r2SCAN predicts that LaNi2GeSb (space group P4/nmm) has an average vacancy-set energy of 1.49 eV. r2SCAN gives skutterudite Ru4LaSb12 an average vacancy-set energy of 2.21 eV.